DFT results

When Na3NpO4(OH)2·2H2O (space group P21/c) is calculated with r²SCAN, the phonon entropy Sph(50 K) is 31 J/(mol K), the phonon entropy Sph(100 K) is 97 J/(mol K), the phonon entropy Sph(200 K) is 225 J/(mol K), the phonon entropy Sph(298 K) is 326 J/(mol K), the phonon entropy Sph(600 K) is 545 J/(mol K) and the phonon entropy Sph(1000 K) is 734 J/(mol K).
We ran r²SCAN on CuGa5S8 (space group P-42m) and found that its phonon entropy Sph(50 K) is 38 J/(mol K), its phonon entropy Sph(100 K) is 122 J/(mol K), its phonon entropy Sph(200 K) is 277 J/(mol K), its phonon entropy Sph(298 K) is 395 J/(mol K), its phonon entropy Sph(600 K) is 624 J/(mol K) and its phonon entropy Sph(1000 K) is 799 J/(mol K).